Simulation summary

compound & symmetry & method & result \\
\hline
tetragonal Ge1 Pr5 Si2 & I4/mcm, tetragonal & DFT-r2SCAN & principal component of the electric field gradient at the germanium site 0.94 ×10²¹ V/m²; η of the EFG at Ge 0.00; size of the Ge NMR quadrupolar coupling C$_Q$ 4.47 MHz; highest Ge NQR frequency 0.745 MHz; principal component of the electric field gradient at the silicon site 2.76 ×10²¹ V/m²; η of the EFG at Si 0.44 \\
rhombohedral Ir1 Li6 O6 Tl1 & R$\bar{3}$m, rhombohedral & DFT-r2SCAN & principal component of the electric field gradient at the lithium site 0.179 ×10²¹ V/m²; η of the EFG at Li 0.32; size of the Li NMR quadrupolar coupling C$_Q$ 0.173 MHz; highest Li NQR frequency 0.088 MHz \\
monoclinic As2 Au1 Cs4 Cu1 & C2/m, monoclinic & r²SCAN+rVV10 & principal component of the electric field gradient at the cesium site -6.90 ×10²¹ V/m²; η of the EFG at Cs 0.26; size of the Cs NMR quadrupolar coupling C$_Q$ 0.572 MHz; highest Cs NQR frequency 0.122 MHz; principal component of the electric field gradient at the copper site -9.09 ×10²¹ V/m²; η of the EFG at Cu 0.14 \\
monoclinic La3 O10 Re2 & C2/m, monoclinic & DFT-r2SCAN & principal component of the electric field gradient at the rhenium site 15.8 ×10²¹ V/m²; η of the EFG at Re 0.15; size of the Re NMR quadrupolar coupling C$_Q$ 739 MHz; highest Re NQR frequency 221 MHz \\
trigonal Bi1 Ca1 Cl6 Li1 & P$\bar{3}$1c, trigonal & r²SCAN+rVV10 & principal component of the electric field gradient at the lithium site 0.00 ×10²¹ V/m²; principal component of the electric field gradient at the calcium site 0.51 ×10²¹ V/m²; η of the EFG at Ca 0.00; size of the Ca NMR quadrupolar coupling C$_Q$ 0.507 MHz; highest Ca NQR frequency 0.109 MHz; principal component of the electric field gradient at the bismuth site 3.98 ×10²¹ V/m² \\
monoclinic C$_{15}$H$_{12}$ClNO$_2$ & C2, monoclinic & r²SCAN+rVV10 & principal component of the electric field gradient at the nitrogen site -7.56 ×10²¹ V/m²; η of the EFG at N 0.38; size of the N NMR quadrupolar coupling C$_Q$ 3.74 MHz; highest N NQR frequency 3.15 MHz; principal component of the electric field gradient at the chlorine site 34.9 ×10²¹ V/m²; η of the EFG at Cl 0.13 \\
Zn3BeSe4 & I-42m & DFT-r2SCAN & principal component of the electric field gradient at the beryllium site 0.00 ×10²¹ V/m²; principal component of the electric field gradient at the selenium site 0.98 ×10²¹ V/m²; η of the EFG at Se 0.24 \\
orthorhombic Au2 La1 Sc3 & Pmc2$_1$, orthorhombic & DFT-r2SCAN & principal component of the electric field gradient at the lanthanum site 11.1 ×10²¹ V/m²; η of the EFG at La 0.30; size of the La NMR quadrupolar coupling C$_Q$ 55.2 MHz; highest La NQR frequency 11.7 MHz \\